crystal, space group, method, energy above hull [meV/atom], cohesive energy [eV/atom], states at Fermi level [per eV per atom], unenhanced Sommerfeld coefficient [mJ/(mol K²)], density [g/cm³], lab value
tetragonal Be12Nb, No. 139, r2SCAN, 0.0, 4.16, 0.19, 5.7, 2.97, density = 2.881 g/cm³ (X-ray density)